Simulation summary

Zr5N4 (space group I4/m); r2SCAN with the coupling to phonons; γ (r2SCAN) 20.19 mJ/(mol K²)
Zr5O2N5 (space group C2/m); r2SCAN with the coupling to phonons; γ (r2SCAN) 3.39 mJ/(mol K²)
Au2HgIn2Sn (space group P-4m2); r2SCAN with the coupling to phonons; γ (r2SCAN) 6.61 mJ/(mol K²)
Y4ThAs5 (space group Immm); r2SCAN with the coupling to phonons; γ (r2SCAN) 5.61 mJ/(mol K²)
ErS₂Sr (space group R3̄m); r2SCAN with the coupling to phonons; γ (r2SCAN) 4.12 mJ/(mol K²)